V2Ga2O7 (space group No. 15), at 300 K
functional: r2SCAN+U
wavenumber below which modes carry 50% of the heat in a polycrystal with 100 nm grains: 78 cm-1
wavenumber below which modes carry 90% of the heat in a polycrystal with 100 nm grains: 320 cm-1

Mn2TeS6 (space group No. 12), at 300 K
functional: r2SCAN+rVV10
wavenumber below which modes carry 50% of the heat in a polycrystal with 100 nm grains: 77 cm-1
wavenumber below which modes carry 90% of the heat in a polycrystal with 100 nm grains: 164 cm-1

Ti4FeMgO10 (space group No. 38), at 300 K
functional: r2SCAN+U
wavenumber below which modes carry 50% of the heat in a polycrystal with 100 nm grains: 96 cm-1
wavenumber below which modes carry 90% of the heat in a polycrystal with 100 nm grains: 326 cm-1

Ba3B2S6 (space group No. 15), at 300 K
functional: r2SCAN+rVV10
wavenumber below which modes carry 50% of the heat in a polycrystal with 100 nm grains: 48 cm-1
wavenumber below which modes carry 90% of the heat in a polycrystal with 100 nm grains: 99 cm-1

lithium tellurite (Li2TeO3) (space group No. 15), at 600 K
functional: r2SCAN+rVV10
wavenumber below which modes carry 50% of the heat in a polycrystal with 100 nm grains: 66 cm-1
wavenumber below which modes carry 90% of the heat in a polycrystal with 100 nm grains: 297 cm-1

Sn2CaO5 (space group No. 63), at 600 K
functional: DFT (r2SCAN)
wavenumber below which modes carry 50% of the heat in a polycrystal with 100 nm grains: 99 cm-1
wavenumber below which modes carry 90% of the heat in a polycrystal with 100 nm grains: 418 cm-1

LaSiO3F (space group No. 190), at 300 K
functional: DFT (r2SCAN)
wavenumber below which modes carry 50% of the heat in a polycrystal with 100 nm grains: 61 cm-1
wavenumber below which modes carry 90% of the heat in a polycrystal with 100 nm grains: 293 cm-1

PdNi3Ca3O8 (space group No. 166), at 300 K
functional: r2SCAN+U
wavenumber below which modes carry 50% of the heat in a polycrystal with 100 nm grains: 105 cm-1
wavenumber below which modes carry 90% of the heat in a polycrystal with 100 nm grains: 231 cm-1